ZnBePoTe in No. 26 by r2SCAN+rVV10 -> magnetic moment per formula unit 0.00 μB
Sn2CuAu2Co in No. 71 by r²SCAN (remark: not the ground state) -> total spin moment per formula unit 1.53 μB
Zn2AsI in No. 122 by r²SCAN -> total magnetic moment 0.00 μB/formula unit
Rh2BaGe2 in No. 139 by r²SCAN -> net moment 0.00 μB/formula unit
CoLaN in No. 131 by r²SCAN -> magnetic moment 0.00 μB per formula unit
Ca5Sr6 in No. 71 by r²SCAN -> total spin moment 0.00 μB per formula unit
FeMn2In3O9 in No. 36 by r²SCAN -> net magnetic moment 0.00 μB/formula unit
PdO2 in Pnma by r2SCAN+rVV10 -> magnetic moment 0.00 μB/formula unit
TmH3 in P63/mmc by OFR2 (remark: another spin order may be lower) -> total spin moment 1.82 μB/formula unit
Fe2CsO3F in No. 182 by r²SCAN -> magnetic moment 0.00 μB per formula unit
Ba2NaKF6 in No. 225 by r²SCAN -> total spin moment 0.00 μB/formula unit
L10 PtNi by GGA-PBEsol -> net magnetic moment 1.11 μB per formula unit
Cs2Se3 in No. 44 by r2SCAN+rVV10 -> total spin moment 0.00 μB/formula unit
VCd2ScO6 in No. 36 by PBE+U -> magnetic moment 0.00 μB/formula unit
MoKF6 in No. 71 by r2SCAN+U (remark: the magnetic order is undecided) -> net magnetic moment 1.00 μB per formula unit
Al3CrS6 in R3 by r²SCAN -> total magnetic moment per formula unit 0.00 μB
RhGeTe4 in No. 12 by r2SCAN+D4 -> magnetic moment per formula unit 0.00 μB
Ni5PdFe6 in No. 65 by HSE06 -> net magnetic moment 21.96 μB/formula unit
K2ZnF4 in I-42m by r2SCAN+U -> net moment per formula unit 0.00 μB
Mg3O2 in P-3m1 by r²SCAN -> total magnetic moment 0.00 μB/formula unit
Mo2FeFrO8 in No. 147 by r2SCAN+U -> magnetic moment 0.00 μB/formula unit
MnNi2Zn in Fm-3m by r²SCAN -> magnetic moment 4.99 μB per formula unit
InRh2Sc in No. 225 by r²SCAN -> magnetic moment per formula unit 0.00 μB
RuLaCa2O6 in No. 148 by RPBE (remark: not the ground state) -> total magnetic moment 3.0 μB per formula unit